Calculated properties

## Nb2VRh (Ama2)
SevenNet-0 (machine-learned potential) results
unit cell volume: 260.1 Å³
number of formula units Z: 4
volume per atom: 16.25 Å³

## C24H32CdN4O14S2 (P-1)
r²SCAN+rVV10 results
cell volume: 733.8 Å³
number of atoms in the cell: 77

## CaI2 (P-3m1)
HSE06 results
unit cell volume (3 atoms): 137.7 Å³

## sodium tetrahydroxoborate (P212121)
r2SCAN results
unit cell volume (40 atoms): 326.0 Å³

## Mn2CoSi (F-43m)
SOGGA results
unit cell volume: 169.6 Å³
number of formula units Z: 4

## GeSiCSn (P3m1)
r2SCAN results
cell volume: 144.7 Å³
number of atoms in the cell: 8

## yellow-phase caesium lead iodide
PET-MAD-S 1.6 (machine-learned potential) results
unit cell volume: 922.3 Å³
number of atoms in the cell: 20

## Lu2Hf3 (Cmme)
r2SCAN results
unit cell volume (Z = 4): 509.2 Å³
volume per atom: 25.46 Å³